First-principles data

Within PBEsol, quasi-harmonic to first order, at constant pressure, PaAs2 (space group P4/nmm, #129) is found to have a heat capacity at constant pressure at 300 K by PBEsol of 74.4 J/(mol K).